DFT results

BeZn3Al4Sb4Te4 (space group Pm) was studied in r2SCAN+rVV10, where its G equals 30 GPa and its Young's modulus of elasticity equals 76 GPa.
A (001)-oriented film of Co₇Nb₂ (~12 Å thick, outermost Co replaced by Ru) was studied in PBEsol+DMFT, where its largest long-lived d-shell local moment in the paramagnetic state equals 0.425 μB, its maximum equal-time d-shell moment equals 1.740 μB and its quasiparticle mass renormalisation equals 1.517.
monoclinic Ti₂Yb₂O₅Se₂ (space group C2/m) was studied in DFT (r2SCAN), where its volume equals 15.4 Å3/atom.
Within DFT (r2SCAN), tetragonal TiAlN₂ (space group P4/mmm) (T/K = 300) (remark: metallic, and in good metals electrons carry most of the heat; the lattice part leaves out scattering by electrons, so may be too high) is found to have an electronic thermal conductivity LσT at 300 K (Wiedemann–Franz) of 55 W/(m K), a lattice thermal conductivity κL of 26 W/(m K), an isotopically pure lattice thermal conductivity of 26 W/(m K), a κL at 100 nm grain size of 16 W/(m K), a phonon thermal diffusivity of 7.9 mm²/s, an isochoric volumetric heat capacity of 3.25 MJ/(m³ K) and a specific-heat-weighted anharmonic phonon linewidth in percent of frequency of 1.4.
Within DFT (r2SCAN), hexagonal Sn₃PdRh₅ (space group P6₃/mcm) is found to have a 4d-projected local density of states at the Fermi level per eV per rhodium atom of 1.19, a 4d-projected local density of states at the Fermi level per eV per palladium atom of 0.49, a 5s-projected local density of states at the Fermi level per eV per tin atom of 0.031 and a 5p-projected local density of states at the Fermi level per eV per tin atom of 0.25.
Within Stillinger-Weber (force field), Cd5STe4 (space group R3m) is found to have a lowest optical-branch frequency at the BZ center (negative for an imaginary mode) of 31.86 cm-1.
orthorhombic GaNi₂Ca₂C (space group Immm) was studied in DFT (r2SCAN), where its absorption cross section per particle volume (C_abs/V) for a small sphere immersed in water, 400 to 700 nm equals 20 μm²/μm³ and its absorption cross section per particle volume (C_abs/V) for a small sphere immersed in water, 700 to 1350 nm equals 8.0 μm²/μm³.
cubic AlNi₆Si (space group Fm3̄m) was studied in DFT (r2SCAN), where its formation energy equals -0.42 eV atom⁻¹.